When orthorhombic CsPdMoF6 [Imma] is calculated with r2SCAN+U, the volumetric mass density is 4.61 g cm⁻³. When hexagonal TiAl [P-6m2] (1 + 1 superlattice) is calculated with r²SCAN (remark: doubtful), the volume per atom is 16.6 Å3/atom. We ran r2SCAN+U+rVV10 on monoclinic W2HI2Br3 [Cm] and found that its largest site-resolved magnetic moment is 1.11 μB, its magnetisation μ_0M is 0.00 T and its FM stabilisation energy against the most favourable competing order is -116 meV per magnetic atom. We ran r2SCAN+rVV10 on rhombohedral Cs7Tl2Bi3Sb6 [R3m] and found that its volume per atom is 40.9 Å3/atom. When orthorhombic Nb2BN [Cmcm] is calculated with PBEsol with the coupling to phonons, the γ is 4.01 mJ/(mol K²). When LiAgTe2F10 [P-1] is calculated with HSE06+D3, the computed E_g is 5.55 eV. We ran r2SCANh on monoclinic LuTaO4 [P21/m] and found that its computed direct gap E_g^dir is 4.17 eV, its volumetric mass density is 11.76 g cm⁻³ and its energy above the lowest-energy combination of other phases is 222 meV atom⁻¹. Experimentally, LuTaO4 (phase not stated) has a density of 9.75 g/cm³. When trigonal InAl2As3 [P3m1] is calculated with GGA-PBEsol, the Debye temperature from elastic constants is 317.7 K. When orthorhombic Zr2GeSiS8 [Pmmm] is calculated with MACE-MPA-0 (machine-learned potential), the volume per atom is 21.5 Å3/atom. We ran DD-r2SCANH with spin-orbit coupling on monoclinic CsWO3F [Cm] and found that its difference between the lowest direct and fundamental band gaps (E_dir − E_g) in DD-r2SCANH is 1.13 eV. When cubic Mn3ZnC [Pm-3m] (double counting: fixed, kelvin: 600) is calculated with PBEsol+DMFT at 600 K with a fixed double counting, the share of the density of states projected onto magnetic ions at the poorer gap edge in dynamical mean-field theory (0 if there is no gap or a wide band sets it) is 0.0 %. When rhombohedral NiPtCl6 [R3] is calculated with r2SCAN+rVV10 (remark: the magnetic order is undecided), the largest site-resolved magnetic moment is 1.59 μB, the magnetisation μ_0M is 0.13 T and the FM stabilisation energy against the most favourable competing order is 0.0 meV per magnetic atom. When Al4As3Sb [P3m1] is calculated with PET-OMAD-S (machine-learned potential), the polycrystalline shear modulus in the Voigt-Reuss-Hill approximation is 31.33 GPa, the VRH Young's modulus is 80.40 GPa, the elastic tensor component C11 is 104.0 GPa, the elastic tensor component C12 is 43.96 GPa, the elastic tensor component C13 is 33.82 GPa and the elastic tensor component C33 is 125.5 GPa. When V3Re5B4 [Amm2] is calculated with r²SCAN, the formation enthalpy is -0.49 eV per atom. We ran GW (G₀W₀@PBE) on NaCl-type MgSe and found that its computed smallest direct gap is 3.913 eV. In the lab, MgSe (zinc blende, F-43m) shows a band gap of 4.05 eV (300 K). When rhombohedral NaU2O6 [R3] is calculated with r2SCAN+U (remark: the magnetic order is undecided), the largest site-resolved magnetic moment is 0.91 μB, the magnetisation μ_0M is 0.08 T and the FM stabilisation energy against the most favourable competing order is 0.0 meV per magnetic atom.